We ran PBEsol on tetragonal Cu2HgSiS4 [I-42m] and found that its unit-cell volume is 301.0 Å³ and its number of formula units Z is 2.

When tetragonal ZrSi5N8 [I-4] is calculated with PBEsol, the unit cell volume (Z = 2) is 294.7 Å³.

We ran EAM (force field) on AgAl6 [C2/m] and found that its unit cell volume is 233.4 Å³, its number of formula units Z is 2 and its volume per atom is 16.67 Å³.

When Sn2PtS4Se2 [P3m1] is calculated with PET-OMAD-S+D3(BJ) (machine-learned potential), the volume of the unit cell (9 atoms) is 179.2 Å³ and the volume per atom is 19.91 Å³.